r²SCAN predicts that YP5 (space group P21/m) (at 600 K) has a cubic anharmonic force as a percentage of the harmonic force at classical thermal displacements of 23, a percent 4-phonon contribution to τ⁻¹ of heat-carrying phonons of 7 and a 100 × κC/(κP + κC) of 4.